{"compound": "NiO4Te", "space_group": "P2/c", "method": "DFT (r2SCAN)", "total magnetic moment per formula unit [μ_B]": 0.00}
{"compound": "Mg4SrTi", "space_group": "P-6m2", "method": "DFT (LDA)", "remark": "doubtful; another spin order may be lower", "total magnetic moment per formula unit [μ_B]": 1.06}
{"compound": "CoFe7", "space_group": "Cmmm", "method": "DFT-PBEsol", "total magnetic moment per formula unit [μ_B]": 17.86}
{"compound": "Be4Mg3Te7", "space_group": "P3m1", "method": "r2SCAN+rVV10", "total magnetic moment per formula unit [μ_B]": 0.00}
{"compound": "CoFeNiPt", "space_group": "Pmmm", "method": "MVS", "total magnetic moment per formula unit [μ_B]": 6.14}
{"compound": "CaCO3 (calcium carbonate)", "space_group": "P212121", "method": "hybrid DFT (HSE06)", "total magnetic moment per formula unit [μ_B]": 0.00}
{"compound": "B2NiO6Sn2", "space_group": "P21/c", "method": "PBE+U", "remark": "another spin order may be lower", "total magnetic moment per formula unit [μ_B]": 2.00}
{"compound": "GaPaSe4", "space_group": "C2/m", "method": "DFT (r2SCAN)", "total magnetic moment per formula unit [μ_B]": 0.00}
{"compound": "Ba2HfNbTe6", "space_group": "Cm", "method": "DFT (r2SCAN)", "total magnetic moment per formula unit [μ_B]": 0.00}
{"compound": "Ca3EuZr4O12", "space_group": "Pm", "method": "DFT (r2SCAN)", "total magnetic moment per formula unit [μ_B]": 7.0}
{"compound": "ZrNbN", "space_group": "P4/mmm", "method": "DFT (r2SCAN)", "total magnetic moment per formula unit [μ_B]": 0.00}
{"compound": "Co5Fe", "space_group": "P4/mmm", "method": "DFT-PBEsol", "total magnetic moment per formula unit [μ_B]": 10.48}
{"compound": "F6Li2V", "space_group": "P-3m1", "method": "DFT (r2SCAN)", "remark": "another spin order may be lower", "total magnetic moment per formula unit [μ_B]": 1.00}
{"compound": "Ni3O5Ti", "space_group": "C2/m", "method": "r2SCAN+U", "total magnetic moment per formula unit [μ_B]": 0.00}
{"compound": "DyAgPb", "space_group": "P63mc", "method": "TASK", "remark": "another spin order may be lower", "total magnetic moment per formula unit [μ_B]": 4.87}
{"compound": "Na2MgSnS4", "space_group": "I-4", "method": "r2SCAN+rVV10", "total magnetic moment per formula unit [μ_B]": 0.00}
{"compound": "AlMnNiRh", "space_group": "F-43m", "method": "vdW-DF-cx", "total magnetic moment per formula unit [μ_B]": 4.34}
{"compound": "filled skutterudite Fe4P12Pr", "method": "BLYP", "remark": "4f moments left out", "total magnetic moment per formula unit [μ_B]": 0.00}
{"compound": "La3OSi2", "space_group": "C2/c", "method": "r2SCAN+rVV10", "total magnetic moment per formula unit [μ_B]": 0.00}
{"compound": "NSbSeSr4", "space_group": "I4mm", "method": "hybrid DFT (HSE06)", "total magnetic moment per formula unit [μ_B]": 0.00}
{"compound": "NbNi2O5", "space_group": "P1", "method": "r2SCAN+U", "remark": "the magnetic order is undecided", "total magnetic moment per formula unit [μ_B]": 0.00}
{"compound": "chalcopyrite silver gallium sulfide", "space_group": "I-42d", "method": "r2SCANh", "total magnetic moment per formula unit [μ_B]": 0.00}
{"compound": "Co2PdS4", "space_group": "Imma", "method": "DFT (r2SCAN)", "total magnetic moment per formula unit [μ_B]": 0.00}
{"compound": "CdTeO4 (cadmium tellurate)", "space_group": "I41md", "method": "r2SCAN+rVV10", "total magnetic moment per formula unit [μ_B]": 0.00}
{"compound": "BaO6W2", "space_group": "C2/m", "method": "r2SCANh", "total magnetic moment per formula unit [μ_B]": 0.00}
{"compound": "Co3NbNi2", "space_group": "P4/mmm", "method": "GAM", "remark": "another spin order may be lower", "total magnetic moment per formula unit [μ_B]": 6.27}
{"compound": "Cr2P (dichromium phosphide)", "space_group": "Fm-3m", "method": "OFR2", "remark": "another spin order may be lower", "total magnetic moment per formula unit [μ_B]": 3.75}
{"compound": "SbSc2Te5", "space_group": "C2/m", "method": "r2SCAN+rVV10", "total magnetic moment per formula unit [μ_B]": 0.00}
{"compound": "Fe3Mn3NiPd", "space_group": "Cmcm", "method": "MS-B86bl", "remark": "another spin order may be lower", "total magnetic moment per formula unit [μ_B]": 16.54}
{"compound": "Gd9MoPW3", "space_group": "P63/mmc", "method": "PBE+U", "remark": "another spin order may be lower", "total magnetic moment per formula unit [μ_B]": 69.37}
{"compound": "MgO6Pt2Zn", "space_group": "R3", "method": "DFT (r2SCAN)", "total magnetic moment per formula unit [μ_B]": 0.00}
{"compound": "Al4CoLiPt", "space_group": "P4/mmm", "method": "DFT-PBE", "total magnetic moment per formula unit [μ_B]": 0.00}